Simulation summary

| Crystal | Space group | Method | Remark | Result |
|---|---|---|---|---|
| hexagonal scandium fluoride | P6/mmm, #191 | PBE0 | - | magnetic moment 0.00 μB/formula unit |
| monoclinic MgNa4Si2Se6 | C2, #5 | r²SCAN | - | net moment per formula unit 0.00 μB |
| monoclinic Mo2Cr3O12 | Cm, #8 | r2SCAN+U | - | net magnetic moment 6.00 μB per formula unit |
| Ti4NbFe5 | P4/mmm | r²SCAN | - | total spin moment per formula unit 0.00 μB |
| tetragonal Al2Ga2Pd15V | P4/mmm, #123 | GGA-PBE | - | magnetic moment per formula unit 0.00 μB |
| orthorhombic MnZnO2 | Pmn21, #31 | r2SCAN+U | - | magnetic moment 0.00 μB per formula unit |
| K2CrP2 | Ibam | r2SCAN+rVV10 | - | magnetic moment per formula unit 0.00 μB |
| tetragonal iron indium sulfide | I-4, #82 | optB86b-vdW | another spin order may be lower | magnetic moment 4.00 μB per formula unit |
| orthorhombic Ga3PtLa4 | Pmm2, #25 | r2SCAN+rVV10 | - | total magnetic moment 0.00 μB/formula unit |
| cubic spinel cobalt ferrite | - | PBE+U | - | total spin moment 7.0 μB/formula unit |
| cubic AuNi7 | Fm-3m, #225 | revPBE | doubtful | total spin moment 4.05 μB per formula unit |
| tetragonal Bi4ZnPu2 | P-4m2, #115 | r²SCAN | - | net magnetisation per formula unit 0.00 Bohr magnetons |
| tetragonal Cu2PdH2 | I-4m2, #119 | r²SCAN | - | net magnetic moment 0.00 μB/formula unit |
| tetragonal FeVMn4Ge2N2 | I422, #97 | GGA-PBEsol | doubtful; another spin order may be lower | total magnetic moment per formula unit 3.28 μB |
| tetragonal PdU2C2 | I4/mmm, #139 | r²SCAN | - | magnetic moment 3.46 μB per formula unit |
| Ce2Zn17 | R-3m | r²SCAN | other calculations of this phase find no net moment | net magnetic moment 1.82 μB per formula unit |
| trigonal lithium hexafluorosilicate | P312, #149 | r²SCAN | - | magnetic moment per formula unit 0.00 μB |
| orthorhombic Mn2TaB4 | Immm, #71 | GGA-PBE | - | magnetic moment per formula unit 3.91 μB |
| rhombohedral Co15La2Li2 | R-3m, #166 | GGA-PBE | - | total magnetic moment 21.58 μB per formula unit |
| hexagonal WSe | P63/m, #176 | r²SCAN | - | magnetic moment 0.00 μB per formula unit |
| monoclinic PdGd2Ge2 | C2/m, #12 | r²SCAN | the magnetic order is undecided | total spin moment per formula unit 0.00 μB |
| Rb2MgI4 | I4/mmm | r²SCAN | - | net moment per formula unit 0.00 μB |
| MnP2O7 | Pa-3 | r2SCAN+U | - | net magnetic moment 3.0 μB/formula unit |
| monoclinic Ga16Co7Sc | C2/m, #12 | r²SCAN | - | net moment per formula unit 3.63 μB |